Calculated properties

ordered ZnSe<sub>0.25</sub>S<sub>0.75</sub> in R3m by DFT (r2SCAN) (remark: signs depend on the cell's orientation) => electronic part of the linear electro-optic coefficient r<sub>33</sub> -1.82 pm/V, electronic part of the linear electro-optic coefficient r<sub>22</sub> -1.25 pm/V, electronic part of the linear electro-optic coefficient r<sub>51</sub> 0.85 pm/V, electronic part of the linear electro-optic coefficient r<sub>13</sub> 0.85 pm/V